Simulation summary

HfZrN2 (space group R-3m), spin-orbit: if heavy; derived from Eliashberg theory (on r²SCAN's linear response, with PBEsol's spin-orbit correction); thermodynamic critical field μ₀H_c(T = 0 K): 139 mT